DFT results

DFT (LDA) run on monoclinic Cs1 H5 K1 Na3 [Cm] (remark: doubtful: the cell and its end members may not have kept one structure) finished: formation energy referenced to the C2/m phases of CsK4H5 and CsNa4H5 = 19.55 meV per atom